r2SCAN meta-GGA run on Sb5BP6 (space group C2/m) finished: unit cell volume (Z = 2) = 556.1 Å³
MACE-MPA-0 (machine-learned potential) run on Ba2SnP2 (space group Immm) finished: unit cell volume = 288.4 Å³, number of atoms in the cell = 10